Calculated properties

r²SCAN gives PdCuAuAl (#216) (remark: metallic, and in good metals electrons carry most of the heat) a B/G of 5.58, a longitudinal sound velocity v_L of 4.24 km s⁻¹, a shear wave velocity of 1.61 km s⁻¹, an average elastic wave velocity v_m of 1.83 km s⁻¹, a Debye temperature T_D of 225 K and a minimum lattice contribution to the thermal conductivity of 0.71 W/m-K. r²SCAN predicts that Sr3Al3TaSi2O14 (#150) has a B/G of 1.90, a longitudinal sound velocity v_L of 6.37 km s⁻¹, a shear wave velocity of 3.55 km s⁻¹, an average elastic wave velocity v_m of 3.95 km s⁻¹, a Debye temperature T_D of 503 K and a minimum lattice contribution to the thermal conductivity of 1.4 W/m-K. r²SCAN gives La3Pd4Ag2 (#12) (remark: metallic, and in good metals electrons carry most of the heat) a B/G of 4.97, a longitudinal sound velocity v_L of 3.39 km s⁻¹, a shear wave velocity of 1.35 km s⁻¹, an average elastic wave velocity v_m of 1.53 km s⁻¹, a Debye temperature T_D of 160 K and a minimum lattice contribution to the thermal conductivity of 0.42 W/m-K. r²SCAN gives AgAuZn6 (P-6m2) (remark: metallic, and in good metals electrons carry most of the heat) a B/G of 2.61, a longitudinal sound velocity v_L of 4.13 km s⁻¹, a shear wave velocity of 2.08 km s⁻¹, an average elastic wave velocity v_m of 2.33 km s⁻¹, a Debye temperature T_D of 282 K and a minimum lattice contribution to the thermal conductivity of 0.76 W/m-K. r2SCAN+rVV10 predicts that AsO2 (#62) has a B/G of 1.93, a longitudinal sound velocity v_L of 4.12 km s⁻¹, a shear wave velocity of 2.28 km s⁻¹, an average elastic wave velocity v_m of 2.54 km s⁻¹, a Debye temperature T_D of 318 K and a minimum lattice contribution to the thermal conductivity of 0.86 W/m-K. r²SCAN predicts that TiCo2Pd (#123) (remark: metallic, and in good metals electrons carry most of the heat) has a B/G of 1.84, a longitudinal sound velocity v_L of 5.90 km s⁻¹, a shear wave velocity of 3.31 km s⁻¹, an average elastic wave velocity v_m of 3.69 km s⁻¹, a Debye temperature T_D of 468 K and a minimum lattice contribution to the thermal conductivity of 1.3 W/m-K. r2SCAN+U gives CaSc2MoO6 (P1) a B/G of 2.36, a longitudinal sound velocity v_L of 7.72 km s⁻¹, a shear wave velocity of 4.02 km s⁻¹, an average elastic wave velocity v_m of 4.50 km s⁻¹, a Debye temperature T_D of 580 K and a minimum lattice contribution to the thermal conductivity of 1.6 W/m-K. r²SCAN gives Ni6In2N (#123) (remark: metallic, and in good metals electrons carry most of the heat) a B/G of 2.80, a longitudinal sound velocity v_L of 5.35 km s⁻¹, a shear wave velocity of 2.63 km s⁻¹, an average elastic wave velocity v_m of 2.96 km s⁻¹, a Debye temperature T_D of 385 K and a minimum lattice contribution to the thermal conductivity of 1.1 W/m-K.